DFT results

Calculations on rhombohedral PdZr8SbAs3Te8 in R-3m, No. 166 with DFT (r2SCAN) yield a magnetic moment of 0.00 μB per formula unit. With rSCAN, we obtain for Cr2W3N5 in P-6m2 (remark: doubtful; another spin order may be lower) a magnetic moment of 3.27 μB per formula unit.